Simulation summary

optB88-vdW gives Pt10SnGe (P-1) a unit cell volume of 195.4 Å³ and a number of formula units Z of 1.
r2SCAN+rVV10 predicts that YGa3 (P6_3/mmc) has a unit cell volume (8 atoms) of 151.5 Å³.
PBE predicts that ordered Hf0.5Zr0.5O2 (I4_1/a) has a unit cell volume (24 atoms) of 273.2 Å³.
SCAN predicts that RuCuGa2 (Fm-3m) has a unit cell volume of 210.5 Å³ and a number of formula units Z of 4.
PBEsol gives MgHgSn2As4 (I-4) a unit cell volume of 444.8 Å³ and a number of atoms in the cell of 16.
r2SCAN+rVV10 gives ordered SrAuSb0.5As0.5 (P-6m2) a unit cell volume (6 atoms) of 156.4 Å³ and a volume per atom of 26.06 Å³.
r2SCAN predicts that BaLaCuTe3 (Cmcm) has a unit cell volume of 813.4 Å³ and a number of formula units Z of 4.
PET-OMAD-S (machine-learned potential) predicts that orthorhombic perovskite BTO has a unit cell volume (10 atoms) of 127.7 Å³.
r2SCAN+rVV10 gives AgBiRuO4 (P-1) a unit cell volume of 187.2 Å³ and a number of atoms in the cell of 14.
r2SCAN predicts that RbV4S8 (C2/m) has a unit cell volume (Z = 2) of 639.1 Å³ and a volume per atom of 24.58 Å³.
r2SCAN+rVV10 gives Si5O9(C2O4) (C2) a unit cell volume (40 atoms) of 869.2 Å³.
HSE06 predicts that TiCo3B2 (P6/mmm) (remark: doubtful) has a unit cell volume (6 atoms) of 57.37 Å³ and a volume per atom of 9.562 Å³.
PBEsol gives La2PSe (C2/c) a unit cell volume of 863.6 Å³, a number of atoms in the cell of 32 and a volume per atom of 26.99 Å³.
PBEsol predicts that TaW3 (Cmmm) has a unit cell volume of 128.7 Å³, a number of formula units Z of 2 and a volume per atom of 16.09 Å³.
SevenNet-l3i5 (machine-learned potential) gives Hf3ZrCN3 (Pm-3m) a unit cell volume of 96.23 Å³ and a number of formula units Z of 1.
r2SCAN predicts that RbScCr2O8 (P-3m1) has a unit cell volume of 205.1 Å³, a number of formula units Z of 1 and a volume per atom of 17.09 Å³.
HSE06 predicts that Co2Cu5Ni (P2/m) (remark: doubtful: the cell isn't fully relaxed) has a unit cell volume (Z = 1) of 96.84 Å³ and a volume per atom of 12.11 Å³.
PET-OMat-S (machine-learned potential) gives GaBP2 (P-3m1) (remark: doubtful: it relaxed to a cell whose proportions differ from the given one's by over 8%) a unit cell volume (8 atoms) of 121.3 Å³ and a volume per atom of 15.17 Å³.
HSE06 gives LiMgAlMo3O12 (R-3) a unit cell volume (hexagonal axes, Z = 6) of 1595 Å³ and a volume per atom of 14.77 Å³.
PBE gives LiBaGaF6 (F-43m) a unit cell volume (Z = 4) of 515.9 Å³.
AM05 predicts that YRh2PtB (P4/mmm) has a unit cell volume of 73.22 Å³ and a number of atoms in the cell of 5.
SevenNet-l3i5 (machine-learned potential) predicts that strontium gallium tantalate (Sr2GaTaO6) (P4/mcc) has a unit cell volume (Z = 2) of 255.2 Å³ and a volume per atom of 12.76 Å³.
r2SCAN gives sodium tetrafluoroaurate (NaAuF4) (I4/mcm) a unit cell volume (24 atoms) of 329.0 Å³.
PBEsol predicts that Lu3TiSn2N2 (P3m1) has a unit cell volume (8 atoms) of 138.3 Å³.
r2SCAN predicts that BiWSbO6 (C2) has a unit cell volume (36 atoms) of 507.2 Å³ and a volume per atom of 14.09 Å³.
PBE gives hexagonal magnesium diboride a unit cell volume of 28.79 Å³ and a number of formula units Z of 1.
rev-vdW-DF2 gives Sb2S7 (P-1) a unit cell volume (18 atoms) of 465.2 Å³.
r2SCAN predicts that Ga3SbNAs3 (Amm2) has a unit cell volume (16 atoms) of 341.6 Å³ and a volume per atom of 21.35 Å³.
PET-OMat-S (machine-learned potential) predicts that BaYZn2Ge2 (P-3m1) has a unit cell volume of 144.7 Å³, a number of atoms in the cell of 6 and a volume per atom of 24.12 Å³.
PBEsol predicts that Ca6SeTeS4 (C2) has a unit cell volume of 584.2 Å³, a number of atoms in the cell of 24 and a volume per atom of 24.34 Å³.
HSE06 predicts that Rb3BAs2 (C2/c) has a unit cell volume of 847.5 Å³ and a number of formula units Z of 4.
r2SCAN+rVV10 predicts that ordered In0.5Ga0.5Se (P-3m1) has a unit cell volume (8 atoms) of 216.1 Å³ and a volume per atom of 27.02 Å³.